Computed values

Task: estimate the r²SCAN result for chromium gold antimonide (CrAu₁₄Sb) (space group No. 38).
Answer: nearest-neighbour Au–Au distance 2.86 Å and minimum Cr–Sb interatomic distance 2.90 Å

Task: estimate the r2SCAN+rVV10 result for C₉H₁₆O₃ (space group No. 4).
Answer: minimum H–O interatomic distance 0.98 Å, minimum C–H interatomic distance 1.09 Å and minimum C–O interatomic distance 1.22 Å

Q: What does r2SCAN+rVV10 give for strontium bismuth gallium sulfide (Sr₂BiGaS₅) (space group No. 36)?
A: The minimum Ga–S interatomic distance is 2.23 Å, the minimum Bi–S interatomic distance is 2.60 Å and the minimum Sr–S interatomic distance is 2.99 Å.

Task: estimate the r2SCAN+rVV10 result for palladium platinum indium telluride (Pd₃PtIn₂Te₆) (space group No. 164).
Answer: minimum Pd–Te interatomic distance 2.66 Å, minimum Pt–Te interatomic distance 2.71 Å and minimum Pd–In interatomic distance 2.81 Å

Task: estimate the r²SCAN result for Rh₄AuGa₃ intermetallic (space group No. 123).
Answer: minimum Rh–Ga interatomic distance 2.58 Å and minimum Rh–Au interatomic distance 2.71 Å

Q: What does r²SCAN give for lithium thallium indium fluoride (LiTlInF₆) (space group No. 149)?
A: The minimum Li–F interatomic distance is 2.04 Å, the minimum In–F interatomic distance is 2.08 Å and the minimum Tl–F interatomic distance is 2.40 Å.

Q: What does r2SCAN+rVV10 give for Sr₅N₂S₂ (space group No. 12)?
A: The minimum Sr–N interatomic distance is 2.49 Å and the minimum Sr–S interatomic distance is 2.95 Å.

Q: What does r²SCAN give for LaIn₂ intermetallic (space group No. 191)?
A: The nearest-neighbour In–In distance is 2.88 Å and the minimum La–In interatomic distance is 3.49 Å.

Q: What does r²SCAN give for ordered Zr₀.₅Ti₁.₅Co (space group No. 63)?
A: The minimum Ti–Co interatomic distance is 2.42 Å and the minimum Zr–Co interatomic distance is 2.82 Å.

Task: estimate the r2SCAN+rVV10 result for C8H11ClCuN2O3S (space group P-1).
Answer: minimum N–H interatomic distance 1.02 Å, minimum H–C interatomic distance 1.08 Å, minimum N–C interatomic distance 1.34 Å, minimum O–S interatomic distance 1.45 Å, minimum Cu–O interatomic distance 1.98 Å and minimum Cu–Cl interatomic distance 2.29 Å

Q: What does r²SCAN give for Y4Au3Sn (space group Pmm2)?
A: The minimum Y–Au interatomic distance is 2.96 Å and the minimum Au–Sn interatomic distance is 2.99 Å.

Q: What does r²SCAN give for Y₂Au₃Zn₂ intermetallic (space group No. 63)?
A: The minimum Au–Zn interatomic distance is 2.57 Å and the minimum Y–Au interatomic distance is 2.99 Å.